Calculated properties

Formula, Space group, Theory, Result
IrRhPt4Al6, "I4/mmm, No. 139", PET-OMat-S (machine-learned potential), cell volume (Z = 2) 348.2 Å³
Ca5Sn3H, "I4/mcm, No. 140", DFT (r2SCAN), unit cell volume 996.8 Å³; number of atoms in the cell 36; volume per atom 27.69 Å³
La3Si2, "P4/mbm, No. 127", DFT (PBEsol), cell volume V (Z = 2) 267.7 Å³; volume per atom 26.77 Å³
AlB2N3, "Cm, No. 8", DFT (LDA), cell volume V 100.8 Å³; number of atoms in the cell 12